According to r2SCAN, Rb2CuCl4·2H2O [No. 136] has a formation energy of -1.36 eV per atom.
According to SCAN+rVV10, MgPb4S3Se2 [No. 160] has a formation energy of -0.62 eV per atom.